{"formula": "Al₄TeSe₂S", "sg": "P3m1", "xc": "PBE+D3(BJ)", "unit-cell volume [Å³]": 201.2, "number of formula units Z": 1}
{"formula": "La3Pt2Ge4", "sg": "C2/m", "xc": "DFT (PBEsol)", "unit-cell volume (18 atoms) [Å³]": 404.5}